1. Ag3CuCa4 [Pmm2, #25]: DFT-r2SCAN formation energy per atom -0.24 eV per atom
2. Pd4Mn3Mg [Fmmm, #69]: DFT-r2SCAN formation energy per atom -0.57 eV per atom